Computed values

Formula, Space group, Functional, Remark, Result
2H-molybdenum(IV) selenide, -, optB86b-vdW, -, total spin moment per formula unit 0.00 μB
CsTcO(OH)F2, "Pnma, orthorhombic", HSE06 hybrid DFT, -, magnetic moment 0.00 μB/formula unit
Sc3MnC4, "Immm, orthorhombic", r2SCAN meta-GGA, -, net magnetic moment 0.00 μB/formula unit
BaSr, P63/mmc, r2SCAN meta-GGA, -, magnetic moment 0.00 μB per formula unit
TlAgSnTe4, "I-4, tetragonal", r2SCAN+rVV10, -, total spin moment per formula unit 0.00 μB
MnFe2In3, "Cmmm, orthorhombic", r2SCAN+rVV10, -, magnetic moment per formula unit 0.00 μB
Ba2Mn3As2O2, "I-4m2, tetragonal", PBEsol+U+SOC, another spin order may be lower, magnetic moment per formula unit 4.94 μB
Zr4V5, "I4/mmm, tetragonal", r2SCAN meta-GGA, another spin order may be lower, magnetic moment 9.01 μB/formula unit
MoOBr2, P42/mcm, r2SCAN+U+rVV10, -, total magnetic moment 0.00 μB/formula unit
Zr8N7, "C2/m, monoclinic", r2SCAN meta-GGA, -, net magnetic moment 0.00 μB per formula unit
LaCo2In2B, "P4/mmm, tetragonal", r2SCAN+SOC, another spin order may be lower, total spin moment 2.00 μB per formula unit
Ca6Ag16N, "Im-3m, cubic", r2SCAN meta-GGA, -, magnetic moment 0.00 μB per formula unit